Simulation summary

Within r²SCAN+U, BaCuCrF7 (C2) is found to have a m*_DOS (electrons) of 12 mₑ, a 300 K effective density of conduction-band states N_C of 1.1e+21 cm^-3, a CB1–CB2 separation within the CBM spin channel of 0.00 eV, a valence-band hole effective mass of 28 mₑ, a hole density-of-states effective mass of 22 mₑ and a valence-band effective DOS at 300 K of 2.6e+21 cm^-3. Within DFT (r2SCAN), orthorhombic La5Y3O12 (I212121, #24) is found to have a m*_DOS (electrons) of 0.66 mₑ, a 300 K effective density of conduction-band states N_C of 1.4e+19 cm^-3, an energy separation to the next conduction band of 0.67 eV, a valence-band hole effective mass of 2.5 mₑ, a hole density-of-states effective mass of 2.0 mₑ and a valence-band effective DOS at 300 K of 7.3e+19 cm^-3. trigonal Ra3HgTa2O9 (P-3m1, #164) was studied in DFT (r2SCAN), where its m*_DOS (electrons) equals 1.1 mₑ, its 300 K effective density of conduction-band states N_C equals 2.9e+19 cm^-3, its energy separation to the next conduction band equals 0.89 eV, its valence-band hole effective mass equals 0.86 mₑ, its hole density-of-states effective mass equals 5.3 mₑ and its valence-band effective DOS at 300 K equals 3e+20 cm^-3. Within r²SCAN+rVV10, C3H9Cl4SSb (C2/c) is found to have a m*_DOS (electrons) of 3.7 mₑ, a 300 K effective density of conduction-band states N_C of 1.8e+20 cm^-3, an energy separation to the next conduction band of 0.00 eV, a valence-band hole effective mass of 1.7 mₑ, a hole density-of-states effective mass of 3.4 mₑ and a valence-band effective DOS at 300 K of 1.6e+20 cm^-3.